Calculated properties

orthorhombic Cu$_8$Au$_4$Ga intermetallic (Pmm2) by r2SCAN → E$_{hull}$ 88 meV per atom, atomization energy per atom 3.65 eV per atom, DOS at E$_F$ 0.26 per eV per atom, Sommerfeld parameter γ from the bare DOS at E$_F$ 7.9 mJ/(mol K²), density ρ 12.37 g/cm³, formation energy with SOC 0.011 eV per atom
ZrTiN (Pmmn) by r2SCAN → E$_{hull}$ 73 meV per atom, atomization energy per atom 6.40 eV per atom, DOS at E$_F$ 0.61 per eV per atom, Sommerfeld parameter γ from the bare DOS at E$_F$ 4.32 mJ/(mol K²), density ρ 5.86 g/cm³
In2Cr2F7 (Cmmm) by r2SCAN+U → E$_{hull}$ 197 meV per atom, DOS at E$_F$ 0.15 per eV per atom, Sommerfeld parameter γ from the bare DOS at E$_F$ 3.8 mJ/(mol K²), density ρ 5.03 g/cm³
orthorhombic Ti$_3$FeIr$_2$Ga$_2$Al (Amm2) by r2SCAN → E$_{hull}$ 47 meV per atom, atomization energy per atom 5.40 eV per atom, DOS at E$_F$ 0.29 per eV per atom, Sommerfeld parameter γ from the bare DOS at E$_F$ 6.21 mJ/(mol K²), density ρ 9.41 g/cm³, formation energy with SOC -0.709 eV per atom
rhombohedral Sr$_4$ZnIn$_2$ intermetallic (R$\bar{3}$m) by r2SCAN → E$_{hull}$ 65 meV per atom, atomization energy per atom 2.27 eV per atom, DOS at E$_F$ 0.79 per eV per atom, Sommerfeld parameter γ from the bare DOS at E$_F$ 12.95 mJ/(mol K²), density ρ 4.11 g/cm³
tetragonal NbCuGeSi (P4/nmm) by r2SCAN → E$_{hull}$ 24 meV per atom, atomization energy per atom 5.09 eV per atom, DOS at E$_F$ 0.20 per eV per atom, Sommerfeld parameter γ from the bare DOS at E$_F$ 1.88 mJ/(mol K²), density ρ 7.33 g/cm³
rhombohedral Zr$_2$Fe$_2$Co$_{15}$ intermetallic (R$\bar{3}$m) by r2SCAN → E$_{hull}$ 55 meV per atom, atomization energy per atom 4.91 eV per atom, DOS at E$_F$ 0.76 per eV per atom, Sommerfeld parameter γ from the bare DOS at E$_F$ 34.0 mJ/(mol K²), density ρ 8.48 g/cm³
cubic Mg$_{16}$GaAl$_{12}$ intermetallic (I$\bar{4}$3m) by r2SCAN → E$_{hull}$ 31 meV per atom, atomization energy per atom 2.53 eV per atom, DOS at E$_F$ 0.33 per eV per atom, Sommerfeld parameter γ from the bare DOS at E$_F$ 22.6 mJ/(mol K²), density ρ 2.27 g/cm³
tetragonal YGa$_6$ intermetallic (P4/nbm) by r2SCAN → E$_{hull}$ 0.0 meV per atom, atomization energy per atom 3.37 eV per atom, DOS at E$_F$ 0.14 per eV per atom, Sommerfeld parameter γ from the bare DOS at E$_F$ 2.31 mJ/(mol K²), density ρ 6.37 g/cm³
tetragonal magnesium iridium oxide (MgIr$_2$O$_6$) (P4$_2$/mnm) by r2SCAN → E$_{hull}$ 0.0 meV per atom, atomization energy per atom 5.02 eV per atom, DOS at E$_F$ 0.22 per eV per atom, Sommerfeld parameter γ from the bare DOS at E$_F$ 4.68 mJ/(mol K²), density ρ 8.84 g/cm³, formation energy with SOC -1.378 eV per atom
orthorhombic Sr$_6$Si$_5$N$_2$ (Pmmn) by r2SCAN → E$_{hull}$ 47 meV per atom, atomization energy per atom 4.10 eV per atom, DOS at E$_F$ 0.13 per eV per atom, Sommerfeld parameter γ from the bare DOS at E$_F$ 4.0 mJ/(mol K²), density ρ 3.60 g/cm³
tetragonal TiNb$_2$Pt intermetallic (P4$_2$/mmc) by r2SCAN → E$_{hull}$ 12 meV per atom, atomization energy per atom 6.38 eV per atom, DOS at E$_F$ 0.62 per eV per atom, Sommerfeld parameter γ from the bare DOS at E$_F$ 5.80 mJ/(mol K²), density ρ 10.56 g/cm³, formation energy with SOC -0.576 eV per atom
tetragonal ScCu$_2$Zn$_9$ intermetallic (I4$_1$/amd) by r2SCAN → E$_{hull}$ 3 meV per atom, atomization energy per atom 2.29 eV per atom, DOS at E$_F$ 0.24 per eV per atom, Sommerfeld parameter γ from the bare DOS at E$_F$ 6.6 mJ/(mol K²), density ρ 7.34 g/cm³
Sc7Ge2Te2 (Imm2) by r2SCAN → E$_{hull}$ 41 meV per atom, atomization energy per atom 4.59 eV per atom, DOS at E$_F$ 0.55 per eV per atom, Sommerfeld parameter γ from the bare DOS at E$_F$ 14.2 mJ/(mol K²), density ρ 4.81 g/cm³, formation energy with SOC -0.909 eV per atom
cubic Ca$_2$Pt intermetallic (Fm$\bar{3}$m) by r2SCAN → E$_{hull}$ 13 meV per atom, atomization energy per atom 4.09 eV per atom, DOS at E$_F$ 0.22 per eV per atom, Sommerfeld parameter γ from the bare DOS at E$_F$ 1.56 mJ/(mol K²), density ρ 5.48 g/cm³, formation energy with SOC -0.770 eV per atom
hexagonal lanthanum lead sulfide (La$_5$Pb$_3$S) (P6$_3$/mcm) by r2SCAN → E$_{hull}$ 0.0 meV per atom, atomization energy per atom 4.67 eV per atom, DOS at E$_F$ 0.49 per eV per atom, Sommerfeld parameter γ from the bare DOS at E$_F$ 10.35 mJ/(mol K²), density ρ 7.73 g/cm³, formation energy with SOC -1.241 eV per atom
monoclinic cobalt vanadium sulfide (CoV$_2$S$_4$) (C2/m) by r2SCAN → E$_{hull}$ 30 meV per atom, atomization energy per atom 4.72 eV per atom, DOS at E$_F$ 0.06 per eV per atom, Sommerfeld parameter γ from the bare DOS at E$_F$ 0.98 mJ/(mol K²), density ρ 4.24 g/cm³
Sc5MnCo6 (Immm) by r2SCAN → E$_{hull}$ 48 meV per atom, atomization energy per atom 4.55 eV per atom, DOS at E$_F$ 0.41 per eV per atom, Sommerfeld parameter γ from the bare DOS at E$_F$ 11.6 mJ/(mol K²), density ρ 5.97 g/cm³
hexagonal cerium nickel bismuth hydride (CeNiBiH$_2$) (P6$_3$/mmc) by r2SCAN → E$_{hull}$ 11 meV per atom, atomization energy per atom 3.68 eV per atom, DOS at E$_F$ 0.17 per eV per atom, Sommerfeld parameter γ from the bare DOS at E$_F$ 2.00 mJ/(mol K²), density ρ 9.03 g/cm³, formation energy with SOC -0.544 eV per atom
rhombohedral lanthanum iridium sulfide (La$_2$IrS) (R$\bar{3}$m) by r2SCAN+rVV10 → E$_{hull}$ 60 meV per atom, atomization energy per atom 6.33 eV per atom, DOS at E$_F$ 0.59 per eV per atom, Sommerfeld parameter γ from the bare DOS at E$_F$ 5.52 mJ/(mol K²), density ρ 7.98 g/cm³, formation energy with SOC -1.517 eV per atom
Ca2Ag3Au4 (Fmmm) by r2SCAN → E$_{hull}$ 55 meV per atom, atomization energy per atom 3.39 eV per atom, DOS at E$_F$ 0.30 per eV per atom, Sommerfeld parameter γ from the bare DOS at E$_F$ 6.30 mJ/(mol K²), density ρ 10.82 g/cm³, formation energy with SOC -0.449 eV per atom
BaSrCuSi3 (Fmmm) by r2SCAN → E$_{hull}$ 4 meV per atom, atomization energy per atom 4.14 eV per atom, DOS at E$_F$ 0.15 per eV per atom, Sommerfeld parameter γ from the bare DOS at E$_F$ 2.16 mJ/(mol K²), density ρ 4.30 g/cm³
SrMg6Ni6 (Immm) by r2SCAN → E$_{hull}$ 97 meV per atom, atomization energy per atom 3.13 eV per atom, DOS at E$_F$ 0.59 per eV per atom, Sommerfeld parameter γ from the bare DOS at E$_F$ 18.1 mJ/(mol K²), density ρ 4.74 g/cm³
ZnRhTeO6 (P-31c) by r2SCAN → E$_{hull}$ 60 meV per atom, atomization energy per atom 4.01 eV per atom, DOS at E$_F$ 0.38 per eV per atom, Sommerfeld parameter γ from the bare DOS at E$_F$ 8.10 mJ/(mol K²), density ρ 6.51 g/cm³, formation energy with SOC -1.089 eV per atom
orthorhombic Ba$_2$RhPtBi$_4$ intermetallic (Amm2) by r2SCAN+rVV10 → E$_{hull}$ 0.0 meV per atom, atomization energy per atom 4.04 eV per atom, DOS at E$_F$ 0.42 per eV per atom, Sommerfeld parameter γ from the bare DOS at E$_F$ 8.00 mJ/(mol K²), density ρ 9.75 g/cm³, formation energy with SOC -0.683 eV per atom
TlAgZrTeSeS (P21/m) by r2SCAN+rVV10 → E$_{hull}$ 12 meV per atom, atomization energy per atom 4.25 eV per atom, DOS at E$_F$ 0.04 per eV per atom, Sommerfeld parameter γ from the bare DOS at E$_F$ 0.54 mJ/(mol K²), density ρ 6.96 g/cm³, formation energy with SOC -0.924 eV per atom
monoclinic silver fluoride (Ag$_5$F$_2$) (C2/m) by r2SCAN → E$_{hull}$ 51 meV per atom, atomization energy per atom 2.98 eV per atom, DOS at E$_F$ 0.16 per eV per atom, Sommerfeld parameter γ from the bare DOS at E$_F$ 2.66 mJ/(mol K²), density ρ 8.76 g/cm³
hexagonal strontium palladium antimonide (Sr$_2$Pd$_6$Sb$_3$) (P$\bar{6}$2m) by r2SCAN → E$_{hull}$ 58 meV per atom, atomization energy per atom 3.96 eV per atom, DOS at E$_F$ 0.23 per eV per atom, Sommerfeld parameter γ from the bare DOS at E$_F$ 5.8 mJ/(mol K²), density ρ 8.07 g/cm³, formation energy with SOC -0.693 eV per atom
tetragonal LaCuGa$_6$ intermetallic (P4/mmm) by r2SCAN → E$_{hull}$ 0.0 meV per atom, atomization energy per atom 3.54 eV per atom, DOS at E$_F$ 0.19 per eV per atom, Sommerfeld parameter γ from the bare DOS at E$_F$ 3.60 mJ/(mol K²), density ρ 6.96 g/cm³
monoclinic Mg$_{17}$PdAl$_{11}$ intermetallic (Cm) by r2SCAN → E$_{hull}$ 13 meV per atom, atomization energy per atom 2.59 eV per atom, DOS at E$_F$ 0.34 per eV per atom, Sommerfeld parameter γ from the bare DOS at E$_F$ 22.9 mJ/(mol K²), density ρ 2.41 g/cm³
orthorhombic barium gallium silicide (Ba$_2$GaSi$_3$) (Fmmm) by r2SCAN → E$_{hull}$ 20 meV per atom, atomization energy per atom 3.97 eV per atom, DOS at E$_F$ 0.45 per eV per atom, Sommerfeld parameter γ from the bare DOS at E$_F$ 6.36 mJ/(mol K²), density ρ 4.61 g/cm³
monoclinic hafnium selenide (Hf$_2$Se$_3$) (C2/c) by r2SCAN → E$_{hull}$ 84 meV per atom, atomization energy per atom 5.44 eV per atom, DOS at E$_F$ 0.41 per eV per atom, Sommerfeld parameter γ from the bare DOS at E$_F$ 4.80 mJ/(mol K²), density ρ 8.82 g/cm³, formation energy with SOC -1.376 eV per atom